DFT results

cubic ye'elimite (Ca4Al6O12(SO4)) (I-43m) by DFT (r2SCAN) -> energy above the convex hull 53 meV/atom, atomisation energy per atom 5.97 eV/atom, density ρ 2.50 g/cm³ [observed: Ca4Al6O12(SO4) (ye'elimite, I4132): density 2.61 g/cm³ (measured specific gravity)]